Calculations on Mg3VO4 (Cmmm) with r²SCAN+U yield a percentage lattice strain Δa/a at 1% volume dilatation of 0.31, a percentage b-axis strain at 1% volumetric strain of 0.34 and an axial strain ε_c (%) at a volume strain of 1% of 0.35.
Calculations on MoN (P63/mmc) with r²SCAN yield a percentage lattice strain Δa/a at 1% volume dilatation of 0.37 and an axial strain ε_c (%) at a volume strain of 1% of 0.26.
Calculations on arsenopyrite-type RuSbS with r²SCAN yield a percentage lattice strain Δa/a at 1% volume dilatation of 0.34, a percentage b-axis strain at 1% volumetric strain of 0.31 and an axial strain ε_c (%) at a volume strain of 1% of 0.34.
With r²SCAN+rVV10, we obtain for AgMg2InTe4 (I-42m) a percentage lattice strain Δa/a at 1% volume dilatation of 0.32 and an axial strain ε_c (%) at a volume strain of 1% of 0.36.
With r²SCAN, we obtain for Ba3TiO5 (I4/mcm) a percentage lattice strain Δa/a at 1% volume dilatation of 0.40 and an axial strain ε_c (%) at a volume strain of 1% of 0.19.
With r²SCAN, we obtain for rhombohedral Ca3SiO5 (R3m) a percentage lattice strain Δa/a at 1% volume dilatation of 0.29 and an axial strain ε_c (%) at a volume strain of 1% of 0.42.
Calculations on Cd2SeS (P-4m2) with r²SCAN+rVV10 yield a percentage lattice strain Δa/a at 1% volume dilatation of 0.33 and an axial strain ε_c (%) at a volume strain of 1% of 0.33.
Calculations on K2HgO2 (I4/mmm) with r²SCAN yield a percentage lattice strain Δa/a at 1% volume dilatation of 0.45 and an axial strain ε_c (%) at a volume strain of 1% of 0.11.
Calculations on BaS2 (C2/c) with r²SCAN+rVV10 yield a percentage lattice strain Δa/a at 1% volume dilatation of 0.28, a percentage b-axis strain at 1% volumetric strain of 0.45 and an axial strain ε_c (%) at a volume strain of 1% of 0.26.
Calculations on Co(VO)2(PO4)2·4H2O (P-1) with r²SCAN+U yield a percentage lattice strain Δa/a at 1% volume dilatation of 0.28, a percentage b-axis strain at 1% volumetric strain of 0.28 and an axial strain ε_c (%) at a volume strain of 1% of 0.41.
With r²SCAN+U, we obtain for BiCr3(BO3)4 (R32) a percentage lattice strain Δa/a at 1% volume dilatation of 0.20 and an axial strain ε_c (%) at a volume strain of 1% of 0.60.
Calculations on LaAsTe (Pnma) with r²SCAN+rVV10 yield a percentage lattice strain Δa/a at 1% volume dilatation of 0.31, a percentage b-axis strain at 1% volumetric strain of 0.31 and an axial strain ε_c (%) at a volume strain of 1% of 0.38.